| compound | system | theory | calculated optical (excitonic) gap [eV] | measured |
|---|---|---|---|---|
| chalcopyrite CdGeAs<sub>2</sub> | after r2SCAN+rVV10 structural relaxation | r2SCAN+rVV10 with independent particles and G0W0's gap, where absorption reaches 1 per μm | 0.68 | band gap = 0.54 eV (298 K) |
| NaCl-type BaO | using the r²SCAN-relaxed structure | G0W0 and the Bethe-Salpeter equation, for the lowest exciton, which may be dark or indirect | 3.50 | band gap = 3.8 eV |